First-principles data

We ran DFT (r2SCAN) on lithium tetrafluoroaurate (LiAuF$_4$) (I4/mcm) and found that its cell volume is 294.4 Å³ and its number of atoms in the cell is 24.
When Al$_2$CuPN$_4$ (I$\bar{4}$) is calculated with HSEsol, the volume of the conventional unit cell (Z = 2) is 156.0 Å³.
When SnYb$_3$O (Pm$\bar{3}$m) is calculated with LAK, the volume of the unit cell is 107.5 Å³ and the number of formula units Z is 1.
We ran optB86b-vdW on NbWC (P$\bar{3}$m1) and found that its conventional cell volume (Z = 2) is 79.27 Å³.
When AlIr$_2$Sr$_2$Si (P4mm) is calculated with MACE-MPA-0 (machine-learned potential), the unit cell volume (6 atoms) is 145.3 Å³.
When CaZrWN₄ (Pnma) is calculated with DFT (r2SCAN), the unit-cell volume is 418.0 Å³, the number of formula units Z is 4 and the volume per atom is 14.93 Å³.
We ran DFT-PBEsol on Ag3Sn (P63/mmc) and found that its cell volume is 145.4 Å³ and its number of atoms in the cell is 8.
We ran DFT-PBE on rock-salt strontium oxide (Fm$\bar{3}$m) and found that its cell volume is 140.9 Å³, its number of formula units Z is 4 and its volume per atom is 17.61 Å³.
When Mg2Al2S2Se3 (P-3m1) is calculated with PET-MAD-S 1.6+D3(BJ) (machine-learned potential), the unit cell volume (Z = 1) is 195.4 Å³ and the volume per atom is 21.71 Å³.
We ran DFT-PBEsol on Sn$_4$InAg$_2$Au (P$\bar{3}$m1) and found that its unit cell volume (Z = 1) is 190.8 Å³.
When Ti3O5 (C2/m) is calculated with r²SCAN+U, the volume of the unit cell (32 atoms) is 360.0 Å³ and the volume per atom is 11.25 Å³.
We ran TM on PdKCsCl$_4$ (Pmmm) and found that its conventional cell volume (Z = 1) is 223.4 Å³.
We ran hybrid DFT (HSE06) on MgCsSF (Cmcm) and found that its unit-cell volume is 422.1 Å³, its number of formula units Z is 4 and its volume per atom is 26.38 Å³.
When GaAl$_2$Zn$_9$ (P$\bar{1}$) is calculated with DFT (r2SCAN), the volume of the conventional unit cell (12 atoms) is 180.2 Å³.
When rhombohedral lanthanum oxyfluoride is calculated with DFT-PBEsol, the volume of the unit cell (hexagonal axes) is 279.9 Å³ and the number of formula units Z is 6.
We ran DFT (r2SCAN) on RbLi2Sb (Fm-3m) and found that its unit cell volume (Z = 4) is 405.6 Å³ and its volume per atom is 25.35 Å³.